Computed values

When cubic Laves phase HfW2 (bands: pbesol) is calculated with PBEsol+Gutzwiller, the mass enhancement in the Gutzwiller approximation is 1.02, the γ per f.u. (Gutzwiller) is 3.2 mJ/(mol K²) and the RMS local magnetic moment along one axis on the most magnetic site (Gutzwiller approximation) is 1.704 μB.